When Hf₂ZrB₆ (P6/mmm) is calculated with r2SCAN meta-GGA, the plasma frequency is 4.61 eV, the rms Fermi velocity is 9.74 ×10⁵ m/s, the resistivity times mean free path is 23.0 ×10⁻¹⁶ Ω m², the lowest plasma frequency is 4.56 eV, the highest plasma frequency is 4.63 eV and the resistivity times mean free path along best axis is 22.7 ×10⁻¹⁶ Ω m². We ran r²SCAN+U on MgCoRuO₆ (P3̄1c) and found that its plasma frequency is 0.79 eV, its rms Fermi velocity is 1.07 ×10⁵ m/s, its resistivity times mean free path is 90.7 ×10⁻¹⁶ Ω m², its lowest plasma frequency is 0.61 eV, its highest plasma frequency is 1.06 eV and its resistivity times mean free path along best axis is 53.7 ×10⁻¹⁶ Ω m². We ran r2SCAN meta-GGA on YPtCuAl2 (I4mm) and found that its plasma frequency is 5.64 eV, its rms Fermi velocity is 6.46 ×10⁵ m/s, its resistivity times mean free path is 10.8 ×10⁻¹⁶ Ω m², its lowest plasma frequency is 4.61 eV, its highest plasma frequency is 6.09 eV and its resistivity times mean free path along best axis is 9.15 ×10⁻¹⁶ Ω m². We ran r2SCAN meta-GGA on ScHf₂Ru₄Al (R3̄m) and found that its plasma frequency is 4.48 eV, its rms Fermi velocity is 5.25 ×10⁵ m/s, its resistivity times mean free path is 13.6 ×10⁻¹⁶ Ω m², its lowest plasma frequency is 4.39 eV, its highest plasma frequency is 4.65 eV and its resistivity times mean free path along best axis is 12.8 ×10⁻¹⁶ Ω m². We ran r2SCAN meta-GGA on ScMnGa (P6₃/mmc) and found that its plasma frequency is 2.65 eV, its rms Fermi velocity is 2.70 ×10⁵ m/s, its resistivity times mean free path is 20.7 ×10⁻¹⁶ Ω m², its lowest plasma frequency is 1.99 eV, its highest plasma frequency is 3.63 eV and its resistivity times mean free path along best axis is 12.5 ×10⁻¹⁶ Ω m². When Pt₄Cd₃Al (P4/mmm) is calculated with r2SCAN meta-GGA, the plasma frequency is 6.19 eV, the rms Fermi velocity is 9.55 ×10⁵ m/s, the resistivity times mean free path is 13.4 ×10⁻¹⁶ Ω m², the lowest plasma frequency is 5.96 eV, the highest plasma frequency is 6.63 eV and the resistivity times mean free path along best axis is 12.7 ×10⁻¹⁶ Ω m². When TiFe14Ge (Cmmm) is calculated with r2SCAN meta-GGA, the plasma frequency is 3.86 eV, the rms Fermi velocity is 3.79 ×10⁵ m/s, the resistivity times mean free path is 15.1 ×10⁻¹⁶ Ω m², the lowest plasma frequency is 3.74 eV, the highest plasma frequency is 4.05 eV and the resistivity times mean free path along best axis is 12.5 ×10⁻¹⁶ Ω m². When Ba₃Pd₂Zn₃ (Cmcm) is calculated with r2SCAN meta-GGA, the plasma frequency is 2.49 eV, the rms Fermi velocity is 3.48 ×10⁵ m/s, the resistivity times mean free path is 30.1 ×10⁻¹⁶ Ω m², the lowest plasma frequency is 1.81 eV, the highest plasma frequency is 3.01 eV and the resistivity times mean free path along best axis is 21.8 ×10⁻¹⁶ Ω m². When Ba₅Zn₂In (I4/mcm) is calculated with r2SCAN meta-GGA, the plasma frequency is 1.44 eV, the rms Fermi velocity is 2.50 ×10⁵ m/s, the resistivity times mean free path is 62.8 ×10⁻¹⁶ Ω m², the lowest plasma frequency is 0.97 eV, the highest plasma frequency is 1.62 eV and the resistivity times mean free path along best axis is 51.2 ×10⁻¹⁶ Ω m². We ran r2SCAN meta-GGA on Sc₄MgCu₂Ag (R3̄m) and found that its plasma frequency is 3.81 eV, its rms Fermi velocity is 3.65 ×10⁵ m/s, its resistivity times mean free path is 13.0 ×10⁻¹⁶ Ω m², its lowest plasma frequency is 3.53 eV, its highest plasma frequency is 3.95 eV and its resistivity times mean free path along best axis is 12.3 ×10⁻¹⁶ Ω m². We ran r2SCAN meta-GGA on ScMg₂Pd₂Ga (Pmc2₁) and found that its plasma frequency is 4.13 eV, its rms Fermi velocity is 5.21 ×10⁵ m/s, its resistivity times mean free path is 16.1 ×10⁻¹⁶ Ω m², its lowest plasma frequency is 3.45 eV, its highest plasma frequency is 4.50 eV and its resistivity times mean free path along best axis is 12.3 ×10⁻¹⁶ Ω m². We ran r2SCAN meta-GGA on Pd₈Bi₄Se (Pmm2) and found that its plasma frequency is 3.15 eV, its rms Fermi velocity is 3.33 ×10⁵ m/s, its resistivity times mean free path is 18.6 ×10⁻¹⁶ Ω m², its lowest plasma frequency is 1.78 eV, its highest plasma frequency is 3.66 eV and its resistivity times mean free path along best axis is 13.3 ×10⁻¹⁶ Ω m². We ran r2SCAN meta-GGA on Sc₃PdZn₂ (P3̄m1) and found that its plasma frequency is 4.55 eV, its rms Fermi velocity is 4.84 ×10⁵ m/s, its resistivity times mean free path is 12.0 ×10⁻¹⁶ Ω m², its lowest plasma frequency is 4.11 eV, its highest plasma frequency is 4.76 eV and its resistivity times mean free path along best axis is 11.1 ×10⁻¹⁶ Ω m². We ran r2SCAN meta-GGA on HfPt₂Au (P4/mmm) and found that its plasma frequency is 5.01 eV, its rms Fermi velocity is 7.89 ×10⁵ m/s, its resistivity times mean free path is 15.9 ×10⁻¹⁶ Ω m², its lowest plasma frequency is 3.76 eV, its highest plasma frequency is 5.53 eV and its resistivity times mean free path along best axis is 12.9 ×10⁻¹⁶ Ω m². When ordered Zr₀.₇₅Ti₀.₂₅ (Cmcm) is calculated with r2SCAN meta-GGA, the plasma frequency is 3.09 eV, the rms Fermi velocity is 3.28 ×10⁵ m/s, the resistivity times mean free path is 17.7 ×10⁻¹⁶ Ω m², the lowest plasma frequency is 2.67 eV, the highest plasma frequency is 3.40 eV and the resistivity times mean free path along best axis is 13.8 ×10⁻¹⁶ Ω m². When Sr₂CaPd₇B₂ (R3̄m) is calculated with r2SCAN meta-GGA, the plasma frequency is 2.66 eV, the rms Fermi velocity is 4.86 ×10⁵ m/s, the resistivity times mean free path is 36.8 ×10⁻¹⁶ Ω m², the lowest plasma frequency is 2.09 eV, the highest plasma frequency is 3.53 eV and the resistivity times mean free path along best axis is 22.8 ×10⁻¹⁶ Ω m². We ran r2SCAN meta-GGA on Y2Ni4PdAs3 (P-4m2) and found that its plasma frequency is 3.44 eV, its rms Fermi velocity is 3.68 ×10⁵ m/s, its resistivity times mean free path is 16.3 ×10⁻¹⁶ Ω m², its lowest plasma frequency is 2.07 eV, its highest plasma frequency is 3.95 eV and its resistivity times mean free path along best axis is 12.5 ×10⁻¹⁶ Ω m². We ran r²SCAN+rVV10 on Sr₃RhBi₃ (C2/m) and found that its plasma frequency is 2.21 eV, its rms Fermi velocity is 3.42 ×10⁵ m/s, its resistivity times mean free path is 37.4 ×10⁻¹⁶ Ω m², its lowest plasma frequency is 1.09 eV, its highest plasma frequency is 3.24 eV and its resistivity times mean free path along best axis is 19.4 ×10⁻¹⁶ Ω m². When ScRh₃B₂ (P6/mmm) is calculated with r2SCAN meta-GGA, the plasma frequency is 3.98 eV, the rms Fermi velocity is 5.09 ×10⁵ m/s, the lowest plasma frequency is 3.56 eV and the highest plasma frequency is 4.70 eV. When Nb₃Ni (Cmmm) is calculated with r2SCAN meta-GGA, the plasma frequency is 6.10 eV, the rms Fermi velocity is 5.36 ×10⁵ m/s, the resistivity times mean free path is 7.59 ×10⁻¹⁶ Ω m², the lowest plasma frequency is 5.03 eV, the highest plasma frequency is 7.18 eV and the resistivity times mean free path along best axis is 5.33 ×10⁻¹⁶ Ω m². We ran r2SCAN meta-GGA on HfMn10Si2 (Cmcm) and found that its plasma frequency is 1.67 eV, its rms Fermi velocity is 1.62 ×10⁵ m/s, its resistivity times mean free path is 31.6 ×10⁻¹⁶ Ω m², its lowest plasma frequency is 1.31 eV, its highest plasma frequency is 1.91 eV and its resistivity times mean free path along best axis is 25.1 ×10⁻¹⁶ Ω m². When MnScCr₂Se₆ (R3) is calculated with r2SCAN meta-GGA, the plasma frequency is 0.97 eV, the rms Fermi velocity is 1.47 ×10⁵ m/s, the resistivity times mean free path is 82.2 ×10⁻¹⁶ Ω m², the lowest plasma frequency is 0.92 eV, the highest plasma frequency is 1.05 eV and the resistivity times mean free path along best axis is 73.2 ×10⁻¹⁶ Ω m². We ran r2SCAN meta-GGA on ZrMo5 (C2/m) and found that its plasma frequency is 6.40 eV, its rms Fermi velocity is 7.24 ×10⁵ m/s, its resistivity times mean free path is 9.36 ×10⁻¹⁶ Ω m², its lowest plasma frequency is 5.58 eV, its highest plasma frequency is 6.87 eV and its resistivity times mean free path along best axis is 8.32 ×10⁻¹⁶ Ω m². We ran r2SCAN meta-GGA on LaRh₅ (Imma) and found that its plasma frequency is 3.08 eV, its rms Fermi velocity is 2.30 ×10⁵ m/s, its resistivity times mean free path is 13.0 ×10⁻¹⁶ Ω m², its lowest plasma frequency is 3.05 eV, its highest plasma frequency is 3.12 eV and its resistivity times mean free path along best axis is 12.7 ×10⁻¹⁶ Ω m². We ran r2SCAN meta-GGA on NiAsSe (Pca2₁) and found that its plasma frequency is 3.83 eV, its rms Fermi velocity is 4.24 ×10⁵ m/s, its resistivity times mean free path is 15.0 ×10⁻¹⁶ Ω m², its lowest plasma frequency is 3.66 eV, its highest plasma frequency is 3.99 eV and its resistivity times mean free path along best axis is 13.8 ×10⁻¹⁶ Ω m². We ran r2SCAN meta-GGA on NiPd2Sn4 (C2/m) and found that its plasma frequency is 5.50 eV, its rms Fermi velocity is 7.66 ×10⁵ m/s, its resistivity times mean free path is 13.1 ×10⁻¹⁶ Ω m², its lowest plasma frequency is 4.28 eV, its highest plasma frequency is 6.47 eV and its resistivity times mean free path along best axis is 9.91 ×10⁻¹⁶ Ω m². We ran r2SCAN meta-GGA on Zr₆Tl₂H (Fm3̄m) and found that its plasma frequency is 3.06 eV, its rms Fermi velocity is 3.86 ×10⁵ m/s and its resistivity times mean free path is 21.6 ×10⁻¹⁶ Ω m². We ran r2SCAN meta-GGA on Cu4AgZn8 (I4/mmm) and found that its plasma frequency is 5.67 eV, its rms Fermi velocity is 9.22 ×10⁵ m/s, its resistivity times mean free path is 15.0 ×10⁻¹⁶ Ω m², its lowest plasma frequency is 5.50 eV, its highest plasma frequency is 5.75 eV and its resistivity times mean free path along best axis is 14.9 ×10⁻¹⁶ Ω m². When La₆As₃PS₂ (C2/m) is calculated with r²SCAN+rVV10, the plasma frequency is 3.61 eV, the rms Fermi velocity is 6.75 ×10⁵ m/s, the resistivity times mean free path is 26.2 ×10⁻¹⁶ Ω m², the lowest plasma frequency is 3.59 eV, the highest plasma frequency is 3.62 eV and the resistivity times mean free path along best axis is 25.6 ×10⁻¹⁶ Ω m². When Ba₂Sr₅Bi₃P₂ (I4/mmm) is calculated with r²SCAN+rVV10, the plasma frequency is 1.57 eV, the rms Fermi velocity is 3.31 ×10⁵ m/s, the resistivity times mean free path is 70.6 ×10⁻¹⁶ Ω m², the lowest plasma frequency is 0.94 eV, the highest plasma frequency is 1.81 eV and the resistivity times mean free path along best axis is 54.5 ×10⁻¹⁶ Ω m². We ran r2SCAN meta-GGA on Ni₃Zn₂Ga₂ (R3̄m) and found that its plasma frequency is 5.62 eV, its rms Fermi velocity is 7.52 ×10⁵ m/s, its resistivity times mean free path is 11.9 ×10⁻¹⁶ Ω m², its lowest plasma frequency is 4.59 eV, its highest plasma frequency is 6.07 eV and its resistivity times mean free path along best axis is 10.1 ×10⁻¹⁶ Ω m². When CaAg2SnSe4 (Imma) is calculated with r2SCAN meta-GGA, the plasma frequency is 2.26 eV, the rms Fermi velocity is 3.33 ×10⁵ m/s, the resistivity times mean free path is 38.3 ×10⁻¹⁶ Ω m², the lowest plasma frequency is 1.94 eV, the highest plasma frequency is 2.50 eV and the resistivity times mean free path along best axis is 28.8 ×10⁻¹⁶ Ω m².